First-principles data

formula & symmetry & functional & remark & energy of mixing from Li3Sb and Na3Sb in the Fm-3m structure [meV/atom] \\
\hline
Na5LiSb2 & P4/mmm & HSE06 & doubtful: the cell and its end members may not have kept one structure & 59.41 \\